DFT results

Task: estimate the r2SCAN+SOC result for RuVAs (space group P$\bar{6}$2m, #189).
Answer: ruthenium orbital moment m$_{orb}$ for S ∥ a 0.007 Bohr magnetons and orbital moment μ$_{L}$ of Ru with magnetisation parallel to [120] 0.002 Bohr magnetons